DFT results

[r²SCAN] Ta4NiSi in #97: electronic DOS at the Fermi energy = 0.46 per eV per atom
[r2SCAN+rVV10] pyrite copper disulfide: ε1 at 633 nm = 0.74, imaginary dielectric function ε2(633 nm) = 1.2